First-principles data

| Formula | Space group | Method | Remark | Result |
|---|---|---|---|---|
| CaSiB | P-6m2 | r2SCAN meta-GGA | - | unit cell volume (3 atoms) 47.61 Å³ |
| inverse spinel NiFe2O4 | Imma | PBE+D3 | D3 may have made this false | unit cell volume (28 atoms) 284.5 Å³ |